First-principles data

Crystal, Symmetry, System, Functional, Result
SrMg2As2, "P-3m1, trigonal", on the lattice of SrMg2P2, r²SCAN, mean nearest-neighbour distance 2.709 Å; mean distance between the arsenic site and the 4 closest atoms 2.622 Å
RbLi2AcBi2, "P-3m1, trigonal", "(11-20) facet, 9.8 Å film", HSE, mean nearest-neighbour distance 3.035 Å; separation of the film's two opposite outermost atomic planes 8.292 Å; shortest interatomic distance 2.719 Å
C28H14Cl2N4, "P-1, triclinic", "+2.25% biaxial strain in the (001) plane, other dimensions held", r2SCAN+D3(BJ), mean nearest-neighbour distance 1.201 Å; shortest bond length from N to its first coordination sphere 1.170 Å; longest N bond length in the first coordination shell 1.322 Å
CuAlTe2, I-42d, "+1.6% uniaxial strain along [100], other dimensions held", HSE, mean nearest-neighbour distance 2.626 Å; shortest bond length from Cu to its first coordination sphere 2.620 Å; longest Cu bond length in the first coordination shell 2.621 Å
ZnAlAsS, "R3m, rhombohedral", on the lattice of ZnAlPS, r²SCAN, mean nearest-neighbour distance 2.315 Å; mean distance between the arsenic site and the 4 closest atoms 2.367 Å
Ir2SbAsSe2, "P21, monoclinic", "-2.25% uniaxial strain along [001], other dimensions held", r²SCAN, mean nearest-neighbour distance 2.486 Å; shortest bond length from Sb to its first coordination sphere 2.550 Å; longest Sb bond length in the first coordination shell 2.569 Å
CaAg2Ge2, I4/mmm, "+2% uniaxial strain along [110], other dimensions held", r²SCAN, mean nearest-neighbour distance 2.684 Å; shortest bond length from Ge to its first coordination sphere 2.406 Å; longest Ge bond length in the first coordination shell 2.664 Å
Ba2Y2O4IBr, P4mm, on the lattice of Sr2Y2O4IBr, HSE, mean nearest-neighbour distance 2.536 Å; mean distance between the barium site and the 4 closest atoms 2.507 Å
SrCaGe, "P-62m, hexagonal", "(10-10) facet, 6.9 Å film", r²SCAN, mean nearest-neighbour distance 3.020 Å; separation of the film's two opposite outermost atomic planes 6.464 Å; shortest interatomic distance 2.929 Å
orthorhombic-I ZrO2, -, +3% shear strain between [010] and [001], r²SCAN, mean nearest-neighbour distance 2.083 Å; shortest bond length from Zr to its first coordination sphere 2.041 Å; longest Zr bond length in the first coordination shell 2.252 Å
Rh6CuNiAl4, "I4/mmm, tetragonal", "+2.4% biaxial strain in the (001) plane, other dimensions held", GGA-PBEsol, mean nearest-neighbour distance 2.583 Å; shortest bond length from Al to its first coordination sphere 2.566 Å; longest Al bond length in the first coordination shell 3.070 Å
SrRuGa, -, "(101) film, about 8 Å thick (on the ordered crystal's own axes), with Sn for the outermost Ga", GGA-PBEsol, mean nearest-neighbour distance 2.641 Å; z_max − z_min of the atomic positions 7.140 Å; nearest-neighbour distance from a substitution site to the rest of the slab 2.616 Å